First-principles data

Within HSE06, orthorhombic Au5Mo (Cmmm, no. 65) (remark: not the ground state) is found to have a magnetic moment per formula unit of 3.69 μB.
Within r²SCAN, trigonal Pt2YO6 (P-31m, no. 162) is found to have a magnetic moment per formula unit of 1.0 μB.
monoclinic SnRuSr2O6 (C2/m, no. 12) was studied in LDA (remark: another spin order may be lower), where its magnetic moment equals 1.98 μB/formula unit.
Pd14CuGe (Amm2) was studied in r²SCAN, where its magnetic moment equals 2.66 μB/formula unit.